Calculated properties

According to r²SCAN, AgIrF6 [R-3] has a single-crystal elastic constant C11 of 30.1 GPa, a single-crystal elastic constant C12 of 11.2 GPa, a single-crystal elastic constant C13 of 16.9 GPa, a single-crystal elastic constant C33 of 28.9 GPa, a single-crystal elastic constant C44 of 14.0 GPa and a single-crystal elastic constant C14 of -6.2 GPa.